Q: What does phonons alone in r²SCAN, at 300 K give for Pd3RhSb8 (No. 10)?
A: The mean free path of electrons at 300 K in r2SCAN is 13.1 nm.

Q: What does phonons alone in r²SCAN, at 300 K give for TbNiGeH2 (P63/mmc)?
A: The mean free path of electrons at 300 K in r2SCAN is 11.3 nm.

Task: estimate the phonons alone in r²SCAN, at 300 K result for Ti2B2C (No. 194).
Answer: mean free path of electrons at 300 K in r2SCAN 33.0 nm

Task: estimate the phonons alone in r²SCAN, at 300 K result for HfScN2 (No. 194).
Answer: mean free path of electrons at 300 K in r2SCAN 9.3 nm